First-principles data

PdCu5Au4 in P4/mmm by r2SCAN meta-GGA => ε2^inter(0.5 eV) 75, ε2^inter(0.75 eV) 26, ε2^inter(1 eV) 16, ε2^inter(1.25 eV) 10, ε2^inter(1.5 eV) 10, ε2^inter(2 eV) 9.6
PdPtBi₆ in R3̄ by r2SCAN+rVV10 => ε2^inter(0.5 eV) 138, ε2^inter(0.75 eV) 92, ε2^inter(1 eV) 68, ε2^inter(1.25 eV) 53, ε2^inter(1.5 eV) 41, ε2^inter(2 eV) 21
Ti2NbIr in Fm-3m by r2SCAN meta-GGA => ε2^inter(3 eV) 16, ε2^inter(5 eV) 15
Tc8N in P-3m1 by r2SCAN meta-GGA => ε2^inter(0.5 eV) 140, ε2^inter(0.75 eV) 73, ε2^inter(1 eV) 50, ε2^inter(1.25 eV) 37, ε2^inter(1.5 eV) 34, ε2^inter(2 eV) 34
LaYAu in P4/nmm by r2SCAN meta-GGA => ε2^inter(3 eV) 9.6, ε2^inter(5 eV) 6.6
Zr₂CO in R3̄m by r2SCAN meta-GGA => ε2^inter(3 eV) 4.3, ε2^inter(5 eV) 5.5
ZrCu₆In₆ in Immm by r2SCAN meta-GGA => ε2^inter(0.5 eV) 67, ε2^inter(0.75 eV) 43, ε2^inter(1 eV) 36, ε2^inter(1.25 eV) 31, ε2^inter(1.5 eV) 29, ε2^inter(2 eV) 23
Sc₂GaSn in P2₁/m by r2SCAN meta-GGA => ε2^inter(0.5 eV) 32, ε2^inter(0.75 eV) 30, ε2^inter(1 eV) 18, ε2^inter(1.25 eV) 14, ε2^inter(1.5 eV) 14, ε2^inter(2 eV) 15
Au₅Ge in C2 by r2SCAN meta-GGA => ε2^inter(3 eV) 10, ε2^inter(5 eV) 5.9
CaAg₂AlS₄ in I4̄2m by r2SCAN meta-GGA => ε2^inter(3 eV) 2.2, ε2^inter(5 eV) 5.6
Mg12RhIn3 in P4/mmm by r2SCAN meta-GGA => ε2^inter(3 eV) 7.9, ε2^inter(5 eV) 1.7
Zr₄In in Imma by r2SCAN meta-GGA => ε2^inter(3 eV) 15, ε2^inter(5 eV) 7.6
LaPd4As2 in P42/mnm by r2SCAN meta-GGA => ε2^inter(0.5 eV) 46, ε2^inter(0.75 eV) 35, ε2^inter(1 eV) 34, ε2^inter(1.25 eV) 27, ε2^inter(1.5 eV) 19, ε2^inter(2 eV) 16
MgZn₂In in Amm2 by r2SCAN meta-GGA => ε2^inter(3 eV) 8.7, ε2^inter(5 eV) 1.4
Sr₂Mg₄Zn₃Al in P4̄m2 by r2SCAN meta-GGA => ε2^inter(0.5 eV) 59, ε2^inter(0.75 eV) 40, ε2^inter(1 eV) 28, ε2^inter(1.25 eV) 22, ε2^inter(1.5 eV) 12, ε2^inter(2 eV) 7.4
Sc₂ZnGa₅ in Pbam by r2SCAN meta-GGA => ε2^inter(0.5 eV) 27, ε2^inter(0.75 eV) 15, ε2^inter(1 eV) 15, ε2^inter(1.25 eV) 22, ε2^inter(1.5 eV) 40, ε2^inter(2 eV) 44
Ni₃RuGe₂ in Pmc2₁ by r2SCAN meta-GGA => ε2^inter(0.5 eV) 71, ε2^inter(0.75 eV) 55, ε2^inter(1 eV) 40, ε2^inter(1.25 eV) 35, ε2^inter(1.5 eV) 28, ε2^inter(2 eV) 22
Th₅Sn₄ in P6₃/mcm by r2SCAN meta-GGA => ε2^inter(0.5 eV) 50, ε2^inter(0.75 eV) 46, ε2^inter(1 eV) 33, ε2^inter(1.25 eV) 32, ε2^inter(1.5 eV) 28, ε2^inter(2 eV) 23
CaIrZnAl in Cmc21 by r2SCAN meta-GGA => ε2^inter(0.5 eV) 60, ε2^inter(0.75 eV) 44, ε2^inter(1 eV) 27, ε2^inter(1.25 eV) 22, ε2^inter(1.5 eV) 19, ε2^inter(2 eV) 18
TiV₃Zn₂C₂ in P3m1 by r2SCAN meta-GGA => ε2^inter(0.5 eV) 48, ε2^inter(0.75 eV) 44, ε2^inter(1 eV) 36, ε2^inter(1.25 eV) 30, ε2^inter(1.5 eV) 25, ε2^inter(2 eV) 22
TaPdPt₆ in P4/mmm by r2SCAN meta-GGA => ε2^inter(0.5 eV) 79, ε2^inter(0.75 eV) 60, ε2^inter(1 eV) 36, ε2^inter(1.25 eV) 30, ε2^inter(1.5 eV) 37, ε2^inter(2 eV) 46
Ni₃AuGa₂ in P4/mmm by r2SCAN meta-GGA => ε2^inter(3 eV) 6.7, ε2^inter(5 eV) 8.2
CaSc₂Zn₃ in P4/mmm by r2SCAN meta-GGA => ε2^inter(3 eV) 11, ε2^inter(5 eV) 5.8
VRhIr₂ in Cmcm by r2SCAN meta-GGA => ε2^inter(3 eV) 33, ε2^inter(5 eV) 9.6
SrPdSn in P6̄2m by r2SCAN meta-GGA => ε2^inter(0.5 eV) 22, ε2^inter(0.75 eV) 35, ε2^inter(1 eV) 33, ε2^inter(1.25 eV) 20, ε2^inter(1.5 eV) 17, ε2^inter(2 eV) 17
Cs₃Ag₂CdCl₉ in P3̄m1 by r2SCAN+rVV10 => ε2^inter(0.5 eV) 18, ε2^inter(0.75 eV) 13, ε2^inter(1 eV) 4.8, ε2^inter(1.25 eV) 2.6, ε2^inter(1.5 eV) 1.9, ε2^inter(2 eV) 1.1
La6Mg2CoN in I4/m by r2SCAN meta-GGA => ε2^inter(3 eV) 8.8, ε2^inter(5 eV) 4.6
YNi₃Cu₂ in P6/mmm by r2SCAN meta-GGA => ε2^inter(3 eV) 12, ε2^inter(5 eV) 5.6
La₃Ir₂Ga₃ in C2/m by r2SCAN meta-GGA => ε2^inter(3 eV) 12, ε2^inter(5 eV) 8.5
TiNbCo in Cmcm by r2SCAN meta-GGA => ε2^inter(3 eV) 19, ε2^inter(5 eV) 12
Er₅Au₂Bi in I4/mcm by r2SCAN meta-GGA => ε2^inter(3 eV) 8.7, ε2^inter(5 eV) 7.1
Sc₆Ir₅Cu in Cmmm by r2SCAN meta-GGA => ε2^inter(3 eV) 7.0, ε2^inter(5 eV) 17